{"formula": "Zr3Rh", "sg": "I-42m, #121", "xc": "DFT (r2SCAN)", "remark": "the magnetic order is undecided", "magnetic moment [μB per formula unit]": 0.26}
{"formula": "SrMnRhGe2", "sg": "I-4m2, #119", "xc": "DFT (r2SCAN)", "magnetic moment [μB per formula unit]": 0.00}
{"formula": "Ba4MnOs2O12", "sg": "R3m", "xc": "DFT (r2SCAN)", "remark": "another spin order may be lower", "magnetic moment [μB per formula unit]": 3.00}
{"formula": "KAgFe2S4", "sg": "Pc, #7", "xc": "DFT (r2SCAN)", "magnetic moment [μB per formula unit]": 0.00}
{"formula": "RbSrAs", "sg": "Pnma", "xc": "r2SCAN+rVV10", "magnetic moment [μB per formula unit]": 0.00}
{"formula": "HfP2Se7", "sg": "Fdd2, #43", "xc": "r2SCAN+rVV10", "magnetic moment [μB per formula unit]": 0.00}
{"formula": "Rb3CaNp2O9", "sg": "P3m1, #156", "xc": "r2SCAN+U", "magnetic moment [μB per formula unit]": 1.00}
{"formula": "FeB", "sg": "Cmcm, #63", "xc": "DFT-PBEsol", "magnetic moment [μB per formula unit]": 1.14}